DFT results

Within r2SCAN, BaTc2As2 (I4/mmm) (remark: the magnetic order is undecided) is found to have a magnetic moment of 1.70 μB/formula unit.
Mg₅MnPt₆ (Immm) was studied in HSE06 (remark: other calculations of this phase find no net moment), where its magnetic moment per formula unit equals 4.73 μB.
Na₂PdCrF₇ (Imma) was studied in HSE06 (remark: doubtful: a missing or small moment may come from starting with too little spin, or none; another spin order may be lower), where its total magnetic moment equals 1.00 μB/formula unit.
Cs₃Sc₄S₈ (R3̄m) was studied in r2SCAN, where its total spin moment per formula unit equals 0.00 μB.